Calculations on ScIn2GaCl6 (Fm-3m, no. 225) with r2SCAN+rVV10 yield an averaged effective mass of the heavier carrier type (electron or hole) of 0.69 m0 and a ratio of the larger to the smaller of the average electron and hole effective masses of 1.08. With PBE, we obtain for ordered In0.5Ga0.5As (100) (Pmn2_1, no. 31) (8.3 Å thick film) a computed bandgap of 1.15 eV. In experiments on In0.5Ga0.5As (alloy, F-43m), the band gap is 0.72 eV (polycrystal, 300 K, direct, n = 5e16 to 2.5e18 cm-3, photoconductivity).